Simulation summary

formula	symmetry	functional	result
ZrAu₂Ga	Fm3̄m	PBEsol	cell volume (16 atoms) 284.9 Å³; volume per atom 17.81 Å³
CuPS₂	Amm2	PET-OMAD-S (machine-learned potential)	cell volume 123.1 Å³; number of formula units Z 2
V₈Ir	I4/mmm	r2SCAN+SOC	cell volume 238.2 Å³; number of formula units Z 2
YCu4Ga	Cmmm	r²SCAN	cell volume 179.8 Å³; number of atoms in the cell 12
ZnSiN₂ (zinc silicon nitride)	P4̄2c	HSE06	cell volume (16 atoms) 163.4 Å³
La6CoRh2	P21/c	r²SCAN	cell volume 535.7 Å³; number of formula units Z 2
RbNbF₆ (rubidium hexafluoroniobate(V))	Cmcm	PBE	cell volume 986.9 Å³; number of formula units Z 4
AgNbO₄	C2	r²SCAN	cell volume (Z = 24) 2058 Å³
Na₂TiO₃	C2/c	r²SCAN	cell volume 522.7 Å³; number of atoms in the cell 48
MgHgZn₂S₃Se	Cm	PBEsol	cell volume 356.6 Å³; number of formula units Z 2
Hg₃ZnSe₄	I4̄2m	r2SCAN+D3(BJ)+SOC	cell volume 431.5 Å³; number of formula units Z 2; volume per atom 26.97 Å³
HfNb	C2/m	PBEsol	cell volume (12 atoms) 231.4 Å³; volume per atom 19.28 Å³
Ti₅MoRh₄	P4/mmm	HSE06	cell volume 147.9 Å³; number of atoms in the cell 10
Cs₂ThI₂Br₄	C2/m	PBEsol	cell volume 733.4 Å³; number of atoms in the cell 18
InHfSbS₅	P2₁/m	r2SCAN+rVV10	cell volume (Z = 8) 1543 Å³
Ba₄CaMo₃O₁₂	Immm	r2SCAN+U	cell volume (Z = 2) 566.8 Å³
NaHSe (sodium hydroselenide)	Cc	r²SCAN	cell volume (12 atoms) 299.0 Å³
MgCd₃Te₄	P4̄3m	LAK	cell volume 294.0 Å³; number of formula units Z 1
Ge₂Sn₃Si₂C	Amm2	r²SCAN	cell volume (Z = 2) 372.1 Å³; volume per atom 23.26 Å³
ordered Sn₀.₂₅Ge₀.₇₅	R3m	GFN1-xTB (tight binding)	cell volume (hexagonal axes) 630.2 Å³; number of atoms in the cell 24
Hf₄NbN₅	I4/m	SevenNet-l3i5 (machine-learned potential)	cell volume (20 atoms) 230.9 Å³
corundum-type Ti2O3	R-3c	rVV10	cell volume (hexagonal axes) 319.5 Å³; number of atoms in the cell 30
GaAlP2	P3m1	PET-OMAD-S (machine-learned potential)	cell volume 162.4 Å³; number of formula units Z 2; volume per atom 20.30 Å³
IrRhPt₆	P6̄m2	r²SCAN	cell volume 120.4 Å³; number of formula units Z 1
Ba₂GdCu₃O₆	P4/mmm	r2SCAN+U	cell volume 178.0 Å³; number of formula units Z 1; volume per atom 14.83 Å³
dhcp Pd	P63/mmc	PBEsol	cell volume (4 atoms) 58.25 Å³
HfZrTiSiO₈	I4̄m2	PBE	cell volume 282.6 Å³; number of atoms in the cell 24; volume per atom 11.78 Å³
AgAsSe	P3̄m1	PBEsol	cell volume (6 atoms) 150.3 Å³
LiH₃SO	C2/m	HSE06+D3	cell volume 274.3 Å³; number of formula units Z 4
NiGa₂O₄ (nickel gallium oxide)	P2₁/m	r2SCAN+U	cell volume 284.5 Å³; number of formula units Z 4
Ba3Zr2S7	P42/mnm	BLYP	cell volume 1364 Å³; number of atoms in the cell 48
Al₂NP	Pmc2₁	PET-OMat-S (machine-learned potential)	cell volume 120.0 Å³; number of formula units Z 2; volume per atom 15.00 Å³